{"formula": "Y6AuSe2S3", "sg": "C2/m", "xc": "r²SCAN", "energy above hull (E_hull) [meV atom⁻¹]": 8, "E_coh [eV/atom]": 5.47, "density of states at the Fermi level [per eV per atom]": 0.37, "bare Sommerfeld coefficient [mJ/(mol K²)]": 10.4, "ρ [g/cc]": 5.95, "formation energy with SOC [eV/atom]": -1.982}